Task: estimate the PBEsol+DMFT result for W2Mo (Cmcm).
Answer: largest persistent d-electron local moment in the paramagnet 0.064 μB, largest instantaneous d-electron local moment 1.715 μB and quasiparticle mass renormalization 1.033

Task: estimate the PBEsol+DMFT result for NbVTe4 (P-3m1) (m/n superlattice, m = 2, n = 2).
Answer: largest persistent d-electron local moment in the paramagnet 1.090 μB, largest instantaneous d-electron local moment 2.178 μB and quasiparticle mass renormalization 1.691

Q: What does PBEsol+DMFT give for Ni5Al3 (Cmmm) ((100) biaxial strain, ε = +1%)?
A: The largest persistent d-electron local moment in the paramagnet is 0.061 μB, the largest instantaneous d-electron local moment is 0.994 μB and the quasiparticle mass renormalization is 1.303.

Task: estimate the PBEsol+DMFT result for SrCu2O3 (Cmmm) (under uniaxial strain of +3% in the [001] direction).
Answer: largest persistent d-electron local moment in the paramagnet 0.793 μB and largest instantaneous d-electron local moment 0.920 μB

Task: estimate the PBEsol+DMFT result for Ru2Sb3 (R-3c) (using the Fe2Sb3 cell parameters).
Answer: largest persistent d-electron local moment in the paramagnet 0.058 μB, largest instantaneous d-electron local moment 1.378 μB and quasiparticle mass renormalization 1.087

Q: What does PBEsol+DMFT give for CaCoMnGe2 (I-4m2) (ε_biax = +1.5% in the (001) plane, all other strains zero)?
A: The largest persistent d-electron local moment in the paramagnet is 2.336 μB and the largest instantaneous d-electron local moment is 2.845 μB.

Q: What does PBEsol+DMFT give for cubic Ni4N ((001) biaxial strain, ε = -2.4%)?
A: The largest persistent d-electron local moment in the paramagnet is 0.777 μB and the largest instantaneous d-electron local moment is 1.066 μB.

Task: estimate the PBEsol+DMFT result for MnIrCoSn (F-43m) (under uniaxial strain of -1% in the [110] direction).
Answer: largest persistent d-electron local moment in the paramagnet 3.701 μB and largest instantaneous d-electron local moment 3.833 μB

Q: What does PBEsol+DMFT give for Co3Ni3In2 (R3m)?
A: The largest persistent d-electron local moment in the paramagnet is 1.762 μB and the largest instantaneous d-electron local moment is 1.932 μB.

Task: estimate the PBEsol+DMFT result for FeCo8 (I4/mmm) (-1% uniaxial strain along [110]).
Answer: largest persistent d-electron local moment in the paramagnet 1.682 μB, largest instantaneous d-electron local moment 2.338 μB and quasiparticle mass renormalization 2.281

Q: What does PBEsol+DMFT give for C11b Cr2Al?
A: The largest persistent d-electron local moment in the paramagnet is 0.277 μB, the largest instantaneous d-electron local moment is 1.950 μB and the quasiparticle mass renormalization is 1.337.

Task: estimate the PBEsol+DMFT result for VFe4Al3 (P4/mmm).
Answer: largest persistent d-electron local moment in the paramagnet 0.583 μB and largest instantaneous d-electron local moment 1.792 μB

Task: estimate the PBEsol+DMFT result for TiZr2C2 (Immm) ((001) biaxial strain, ε = +1%).
Answer: largest persistent d-electron local moment in the paramagnet 0.115 μB, largest instantaneous d-electron local moment 1.534 μB and quasiparticle mass renormalization 1.076

Q: What does PBEsol+DMFT give for MnGa4 (Im-3m) (at p = 4 GPa)?
A: The largest persistent d-electron local moment in the paramagnet is 0.614 μB, the largest instantaneous d-electron local moment is 1.969 μB and the quasiparticle mass renormalization is 1.653.

Q: What does PBEsol+DMFT give for YFeC2 (P4/nmm)?
A: The largest persistent d-electron local moment in the paramagnet is 0.602 μB, the largest instantaneous d-electron local moment is 1.845 μB and the quasiparticle mass renormalization is 1.653.

Task: estimate the PBEsol+DMFT result for VSn2PtSe8 (P-3m1) (remark: doubtful: the cells may be in different spin or electronic states, so their differences needn't come from the stated change).
Answer: largest persistent d-electron local moment in the paramagnet 2.421 μB and largest instantaneous d-electron local moment 2.856 μB

Task: estimate the PBEsol+DMFT result for HfIrCoGa (F-43m).
Answer: largest persistent d-electron local moment in the paramagnet 0.716 μB, largest instantaneous d-electron local moment 1.517 μB and quasiparticle mass renormalization 2.260

Q: What does PBEsol+DMFT give for Nd2MnReSi2 (P-4m2) (using the Nd2MnReGe2 cell parameters)?
A: The largest persistent d-electron local moment in the paramagnet is 2.562 μB and the largest instantaneous d-electron local moment is 2.960 μB.

Task: estimate the PBEsol+DMFT result for Fe3Pt2Ni2 (P-1).
Answer: largest persistent d-electron local moment in the paramagnet 2.334 μB and largest instantaneous d-electron local moment 2.665 μB

Q: What does PBEsol+DMFT give for HfMoWN3 (Imm2) (at p = 5 GPa)?
A: The largest persistent d-electron local moment in the paramagnet is 0.150 μB, the largest instantaneous d-electron local moment is 1.675 μB and the quasiparticle mass renormalization is 1.085.

Q: What does PBEsol+DMFT give for Zr2NiAu3 (P4mm)?
A: The largest persistent d-electron local moment in the paramagnet is 0.028 μB, the largest instantaneous d-electron local moment is 1.006 μB and the quasiparticle mass renormalization is 1.048.

Q: What does PBEsol+DMFT give for Ta2MnCuPt12 (I4/mmm) ((001) biaxial strain, ε = -1%)?
A: The largest persistent d-electron local moment in the paramagnet is 4.011 μB and the largest instantaneous d-electron local moment is 4.099 μB.

Q: What does PBEsol+DMFT give for AgCuO2 (P21/c)?
A: The largest persistent d-electron local moment in the paramagnet is 0.080 μB, the largest instantaneous d-electron local moment is 0.803 μB and the quasiparticle mass renormalization is 1.097.

Task: estimate the PBEsol+DMFT result for the neutral cobalt vacancy in Fe2CoGe (P4/mmm) (32-atom simulation cell).
Answer: largest persistent d-electron local moment in the paramagnet 1.737 μB and largest instantaneous d-electron local moment 2.284 μB